At the r²SCAN+SOC level, p-type transport in ordered AlSb0.25As0.75 (space group P-43m) (remark: The undoped crystal's own electrons and holes change the coefficient by 10 μV/K or more up to 10¹⁸ per cm³ at 900 K, and the second set's often at heavier doping and lower temperature too. Those values hang on the gap, and on giving electrons and holes the same relaxation time. r2SCAN usually makes a gap too narrow. HSE06 gives these bands a gap of 1.21 eV) shows a peak thermoelectric power factor per relaxation time at 300 K for a thermopower magnitude of 100 μV/K or more of 7.0 ×10¹⁰ W/(m K² s) and a peak thermoelectric power factor per relaxation time at 600 K for a thermopower magnitude of 100 μV/K or more of 29 ×10¹⁰ W/(m K² s). At the OFR2 level, W2IrPt (space group P4/mmm) shows a heat of formation of -0.24 eV per atom. According to DFT-PBEsol, Al4SiC4 (space group P63mc) (+0.75% biaxial strain in the (0001) plane) (remark: without LO-TO splitting) has a highest optical phonon frequency at Γ of 890 cm-1. According to DFT-r2SCAN, Sc3PdPt2 (space group P4/mmm) has a Sc 3d contribution to N(E_F) in states per eV per Sc atom of 0.56, a Pd 4d contribution to N(E_F) in states per eV per Pd atom of 0.21 and a Pt 5d contribution to N(E_F) in states per eV per Pt atom of 0.23. According to r²SCAN+rVV10, SrCaMgAs2 (space group Cmc21) (at 300 K) has an a-axis lattice thermal conductivity of 3.6 W/(m K), a κ_L,b of 2.3 W/(m K) and a c-axis lattice thermal conductivity of 2.7 W/(m K). According to r²SCAN+rVV10, CsTl2Br4 (space group Cmcm) has an electronic DOS at the Fermi energy of 0.51 per eV per atom. According to DFT-r2SCAN, MgB2C2 (space group Pnnm) has an elastic stiffness C11 of 455 GPa, an elastic stiffness C12 of 26.2 GPa, an elastic stiffness C13 of 64.4 GPa, an elastic stiffness C22 of 175 GPa, an elastic stiffness C23 of 22.9 GPa and an elastic stiffness C33 of 687 GPa. At the DFT-HSE06 level, InTa(PO4)2 (space group C2/m) shows a computed direct band gap of 3.66 eV, a computed E_g (with SOC) of 3.54 eV and a computed direct band gap with SOC of 3.61 eV. At the r²SCAN+rVV10 level, CaPb2SnBr8 (space group P2/m) shows a 6s orbital population per Pb atom (occupied states) of 2.0, a VBM-referenced center of mass of the occupied Pb 6s partial DOS of -7.07 eV, a 6p orbital population per Pb atom (occupied states) of 1.3, a 5s orbital population per Sn atom (occupied states) of 2.0, a VBM-referenced center of mass of the occupied Sn 5s partial DOS of -5.04 eV and a 5p orbital population per Sn atom (occupied states) of 1.4. According to SevenNet-0 (machine-learned potential), Cd3ZnSeTe3 (space group R3m) has a Voigt–Reuss–Hill shear modulus of 9.87 GPa, an E_VRH of 27.08 GPa, a C11 of 46.51 GPa, a C12 of 26.70 GPa, a C13 of 27.99 GPa and a C33 of 62.52 GPa. According to DFT-r2SCAN, A15 Ti3Pt (+3% shear strain between [001] and [110]) has a lowest zone-center optical phonon frequency (negative if imaginary) of 114.0 cm-1. At the r²SCAN with HSE06 band edges level, Co at the Mg position in double perovskite barium magnesium tungstate (space group Fm-3m) (in the growth that favours it most) (remark: further charges may be stable) shows a ΔE_f(q = +3) with the Fermi energy at the VBM of -4.22 eV, a ΔE_f(q = +2) with the Fermi energy at the VBM of -3.07 eV, a ΔE_f(q = +1) with the Fermi energy at the VBM of -1.79 eV and a ΔE_f(q = -1) with the Fermi energy at the VBM of 3.45 eV. At the DFT-PBEsol level, Ba4MgSn (space group P4/mmm) (remark: without LO-TO splitting) shows a highest optical phonon frequency at Γ of 164 cm-1. At the DFT-r2SCAN level, ZrFeRh4Zn2 (space group P4/mmm) shows a Zr 4d contribution to N(E_F) in states per eV per Zr atom of 0.20, a Fe 3d contribution to N(E_F) in states per eV per Fe atom of 0.14, a Rh 4d contribution to N(E_F) in states per eV per Rh atom of 0.13 and a Zn 3d contribution to N(E_F) in states per eV per Zn atom of 0.006. According to DFT-r2SCAN, CuNiSe4 (space group P21/c) has a principal EFG component V_zz at the Cu site of -0.68 ×10²¹ V/m², a quadrupole asymmetry parameter for copper of 0.95, a Cu quadrupolar coupling constant C_Q (absolute value) of 3.64 MHz, a Cu NQR frequency ν_NQR (highest line) of 2.08 MHz, a principal EFG component V_zz at the Ni site of -0.86 ×10²¹ V/m² and a quadrupole asymmetry parameter for nickel of 0.50. At the DFT-r2SCAN level, Ti2WRh9 (space group P4/mmm) shows an imaginary dielectric function ε_2 (interband only) at 3 eV of 32 and an imaginary dielectric function ε_2 (interband only) at 5 eV of 7.4. At the DFT-PBEsol level, Co3CuAl2 (space group P4mm) (+1.5% biaxial strain in the (001) plane) shows a cell parameter a of 2.833 Å, a length of lattice vector c of 8.567 Å, a density of 7.108 g/cc, a mean nearest-neighbor separation of 2.433 Å, a minimum distance from Cu to its nearest neighbors of 2.477 Å and a maximum first-shell bond length around copper of 2.940 Å. According to DFT-r2SCAN, Mg5CuAg2 (space group Pbam) has a real permittivity ε′ at 633 nm of -26 and an imaginary part of the relative permittivity at 633 nm of 15. According to r²SCAN+rVV10, In4SbTe3 (space group I4/mmm) has a lightness in the CIE L*a*b* color space of 77, an a* value of -1, a b* (CIELAB color) of -8 and a metric chroma C*_ab of 8. According to HSE06+D3(BJ), Te at the Se position (next to 3 Hf) in Hf3ZrS4Se4 (space group P2/m) (1 in 8) has a computed widest gap in the density of states around E_F of 0.841 eV and a computed ε(lowest unoccupied) − ε(highest occupied) of 0.841 eV. At the r²SCAN+rVV10 level, dinitrogen tetroxide (N2O4) (space group P21/c) shows a bulk modulus divided by modulus of rigidity of 1.84, a longitudinal elastic wave velocity (v_l) of 3.30 km s⁻¹, a transverse elastic wave velocity v_t of 1.85 km s⁻¹, an average sound velocity of 2.06 km s⁻¹, a Debye temperature (Θ_D) of 266 K and a minimum phonon thermal conductivity of 0.74 W/(m K). According to DFT-HSE06, K at the Ba position in orthorhombic barium disilicate (remark: further charges may be stable) has an E(0/−) - E_VBM of 0.79 eV and an E_CBM - E(0/−) of 5.81 eV. At the DFT-HSE06 level, SnZrPb2O7 (space group C2) shows a lowest zone-center optical phonon frequency (negative if imaginary) of -57.95 cm-1. According to DFT-r2SCAN, orthorhombic germanium disulfide (space group Fdd2) has a Kurtz–Perry effective second-harmonic generation coefficient d_KP of 10.3 pm/V, a largest second-harmonic generation d coefficient for all-parallel polarisations of 17.5 pm/V and a nonlinear optical Miller delta δ_M of 0.182 pm/V. At the DFT-r2SCAN level, Li2SrSiO4 (space group I-42m) shows a conduction-band density-of-states effective mass of 0.51 m₀, a conduction-band effective DOS at 300 K of 9.1e+18 per cm³, a spacing of the two lowest CBs of 0.86 eV, a m_h of 3.1 m₀, a m*_DOS,h of 4.4 m₀ and an effective density of states in the valence band at 300 K of 2.3e+20 per cm³. According to RPBE, a BaPt4In4(001) slab (space group P42/nmc) has an energy of hydrogen adsorption with the revised Perdew–Burke–Ernzerhof (RPBE) functional of -0.09 eV, a *CO adsorption energy ΔE from RPBE of -0.997 eV and a RPBE adsorption energy of H relative to that of CO of 0.91 eV. At the DFT-r2SCAN level, Sc4Pt2Al (space group R-3m) shows a nearest-neighbour Sc–Pt distance of 2.76 Å and a nearest-neighbour Sc–Al distance of 2.89 Å. According to DFT-r2SCAN, Sr4AlSi3 (space group Pmm2) has an electronic DOS at the Fermi energy of 0.25 per eV per atom. At the the study of a defect (r²SCAN+rVV10, against HSE06's band edges) level, a H interstitial in MgZn2Te3 (space group Cc) shows a formation energy of the defect with the Fermi level at mid-gap, under growth conditions that favour it of 1.80 eV. According to AM05, CaLaCd2Si2 (space group Imm2) (remark: doubtful: it relaxed to a cell whose proportions differ from the given one's by over 8%) has a heat of formation of -0.44 eV per atom. At the DFT-PBEsol level, Ti2Li (space group I4/mmm) shows a heat of formation of 0.14 eV per atom. According to r²SCAN shifted to the HSE06 gap, K2Be3SiAs4 (space group C222) has a computed optical absorption onset relative to E_g of 0.08 eV, a direct optical absorption onset E_onset at 10 μm⁻¹ of 3.45 eV, a direct-transition absorption coefficient α(589 nm) of 2.2 per μm and a η_max of an ideal 0.5 μm thick solar cell (direct transitions only) of 27.3 %.